AcSiS$_{3}$ [P2$_{1}$/c, monoclinic]; r²SCANh; unit cell volume 498.6 Å³; number of atoms in the cell 20
MgMoN$_{2}$ [P6$_{3}$/mmc, hexagonal]; r²SCANh; unit cell volume 76.40 Å³; number of formula units Z 2
Ba$_{2}$CaS$_{3}$ [Immm, orthorhombic]; PET-OMAD-S (machine-learned potential); unit cell volume (12 atoms) 344.8 Å³
cubic Ni₃AgN [Pm3̄m]; PBEsol; unit cell volume 53.54 Å³; number of formula units Z 1
Ca3Sr [Pm-3m]; PBEsol; unit cell volume (4 atoms) 173.1 Å³; volume per atom 43.27 Å³
PtCo$_{2}$PdNi$_{4}$ [P$\bar{4}$m2, tetragonal]; SevenNet-l3i5 (machine-learned potential); unit cell volume 96.82 Å³; number of formula units Z 1
ordered Ag$_{2}$SnSe$_{1.5}$S$_{0.5}$Te [P1, triclinic]; r²SCAN; unit cell volume 349.3 Å³; number of atoms in the cell 12; volume per atom 29.11 Å³
Ag$_{4}$WO$_{5}$ [I4/m, tetragonal]; r²SCAN; unit cell volume (20 atoms) 276.4 Å³
InGaAlBN$_{4}$ [I$\bar{4}$, tetragonal]; r²SCAN; unit cell volume 166.6 Å³; number of formula units Z 2; volume per atom 10.41 Å³
HfNbMn$_{3}$Ge$_{4}$ [Fmm2, orthorhombic]; MACE-MPA-0 (machine-learned potential); unit cell volume 540.6 Å³; number of formula units Z 4
FeCoNi$_{3}$ [Cm, monoclinic]; PBEsol; unit cell volume (10 atoms) 105.5 Å³
In$_{2}$PAs [R$\bar{3}$m, rhombohedral]; PBEsol; unit cell volume (hexagonal axes) 648.6 Å³; number of formula units Z 6; volume per atom 27.02 Å³
CuNCO [Cmcm, orthorhombic]; HSE06+D3(BJ); unit cell volume (16 atoms) 206.7 Å³
ordered Mg$_{0.5}$Cd$_{0.5}$Cu$_{2}$O$_{3}$ [Pmm2, orthorhombic]; PBEsol; unit cell volume (12 atoms) 128.6 Å³
cubic BaF$_{2}$ [Fm$\bar{3}$m, cubic]; r²SCAN; unit cell volume (Z = 4) 241.9 Å³
Zr$_{5}$Ag$_{2}$H$_{8}$ [I4/mmm, tetragonal]; PBEsol; unit cell volume (Z = 2) 324.6 Å³; volume per atom 10.82 Å³
Li2CuGe2 [R-3m]; r²SCAN; unit cell volume (hexagonal axes, 15 atoms) 215.4 Å³; volume per atom 14.36 Å³
Mg$_{2}$ZrFeRh$_{4}$ [P4/mmm, tetragonal]; r²SCAN; unit cell volume (8 atoms) 119.8 Å³
YAlB [Cmcm, orthorhombic]; HSE06; unit cell volume (Z = 4) 210.1 Å³
Tutton salt K$_{2}$Zn(SeO$_{4}$)$_{2}$·6H$_{2}$O; HSE06; unit cell volume 712.4 Å³; number of formula units Z 2
SnTa$_{2}$CGe$_{2}$ [I$\bar{4}$m2, tetragonal]; RPBE; unit cell volume (Z = 2) 272.7 Å³
AuCuBrI [P3m1, trigonal]; PBE+D3; unit cell volume (Z = 3) 304.5 Å³; volume per atom 25.37 Å³
Si$_{4}$C$_{3}$Ge [Cm, monoclinic]; PBE; unit cell volume 201.5 Å³; number of formula units Z 2
CaAl$_{2}$Ge$_{2}$O$_{8}$ [P$\bar{3}$, trigonal]; HSE06; unit cell volume 178.9 Å³; number of formula units Z 1
TlSb$_{4}$F$_{13}$ [I$\bar{4}$, tetragonal]; PBE; unit cell volume 653.8 Å³; number of formula units Z 2
RbMgMnSb$_{2}$ [I$\bar{4}$m2, tetragonal]; r²SCAN; unit cell volume (Z = 2) 312.4 Å³
Lu2Pd2In [P4/mbm]; r²SCAN; unit cell volume 207.9 Å³; number of formula units Z 2; volume per atom 20.79 Å³
1T-SnSe2 [P-3m1]; PET-OMAD-S (machine-learned potential); unit cell volume 78.03 Å³; number of formula units Z 1
fergusonite erbium niobate; r²SCAN; unit cell volume (24 atoms) 288.2 Å³; volume per atom 12.01 Å³
L12 TiPd$_{3}$; PBEsol; unit cell volume (Z = 1) 57.78 Å³
WTaCo$_{6}$ [P$\bar{6}$m2, hexagonal]; EAM (force field); unit cell volume 97.32 Å³; number of formula units Z 1
Ta$_{2}$Mo [P$\bar{3}$m1, trigonal]; PBEsol; unit cell volume (3 atoms) 50.40 Å³